Calculated properties

YNi₃As₂ (P3̄m1) was studied in r²SCAN, where its principal component of the electric field gradient at the yttrium site equals -1.05 ×10²¹ V/m², its EFG asymmetry parameter η at the Y site equals 0.00, its principal component of the electric field gradient at the arsenic site equals 1.02 ×10²¹ V/m², its EFG asymmetry parameter η at the As site equals 0.00, its magnitude of C_Q(As) equals 7.64 MHz and its position of the highest-frequency peak in the arsenic NQR spectrum equals 3.82 MHz.
Cs₃LaNb₂O₈ (P3̄m1) was studied in r²SCAN, where its electron DOS mass m_de equals 1.7 m_0, its effective density of states in the conduction band at 300 K equals 5.5e+19 cm^-3, its CB1–CB2 separation equals 0.00 eV, its hole eff. mass equals 5.6 m_0, its m*_DOS,h equals 11 m_0 and its effective density of states at the valence band edge at 300 K equals 9.7e+20 cm^-3.
Within r2SCAN+U, BiNi₂SnO₆ (R3) is found to have a net magnetization of 0.0 Bohr magnetons per atom.
Within r²SCAN, Sr₄Pt₃Au (Pmm2) is found to have an elastic modulus c44 of 31.1 GPa, an elastic modulus c55 of 22.4 GPa and an elastic modulus c66 of 32.3 GPa.
Within r2SCAN with HSE06 band edges, a nitrogen-for-oxygen substitution in Ba₂LaBiO₆ (C2/m) (Wyckoff 8j, x = 0.04, y = 0.26, z = 0.31) is found to have a charge-state transition level (3+/2+) referenced to the VBM of 0.82 eV, a charge-state transition level (3+/2+) under the CBM of 2.68 eV, a charge-state transition level (0/−) referenced to the VBM of 2.05 eV and a charge-state transition level (0/−) under the CBM of 1.45 eV.
Within r²SCAN, CaZrV₂O₈ (I4̄m2) is found to have a volume of 13 Å³/atom.
Mg₃BN₃ (magnesium boron nitride) (P4/mmm) was studied in GW (G0W0@r2SCAN), where its calculated band gap equals 1.9 eV.
Within r²SCAN, NiPdCuZn (F4̄3m) is found to have a Zn 3d electron count per atom (filled states) of 10 and a barycentre of the filled part of the Zn 3d band referenced to the Fermi energy of -7.24 eV.
Within r²SCAN, BaMn₂N₃ (Cmcm) is found to have a μ_0M_s of 0.050 T and a Fermi-level spin polarization of 17 %.
Within HSE, CuC2N8·H2O (C2/c) is found to have a largest unsigned sphere-projected magnetic moment among copper sites of 0.74 μ_B.
B1 zirconium carbide (at the r2SCAN geometry) was studied in HLE17, where its calculated band gap equals 0.0 eV.
Within r²SCAN, Gd₄O₅ (P4₂mc) is found to have a net magnetization of 0.0 Bohr magnetons per atom.
Within r2SCAN+rVV10, TiBr₂ (titanium dibromide) (P3̄m1) is found to have a calculated direct gap E_g^dir of 0.95 eV.
Within r²SCAN, MgAu₅ (C2/m) is found to have a ρλ figure of merit along the worst transport axis of 11.5 ×10⁻¹⁶ Ω m².
ZnFeSnF₆ (C2) was studied in r2SCAN+U, where its elastic modulus c11 equals 95.6 GPa, its elastic modulus c12 equals 53.1 GPa, its elastic modulus c13 equals 49.2 GPa, its elastic modulus c22 equals 86.0 GPa, its elastic modulus c23 equals 46.3 GPa and its elastic modulus c33 equals 63.3 GPa.
Fr₂KYCl₆ (Fm3̄m) was studied in r2SCAN+rVV10, where its NN Y–Cl separation equals 2.62 angstrom, its NN K–Cl separation equals 2.94 angstrom and its NN Fr–Cl separation equals 3.93 angstrom.